Computed values

| Crystal | Symmetry | Functional | Unit cell volume [Å³] | Number of atoms in the cell | Volume per atom [Å³] |
|---|---|---|---|---|---|
| BiSc3O7 | Cmcm | HSE06 | 524.5 | 44 | 11.92 |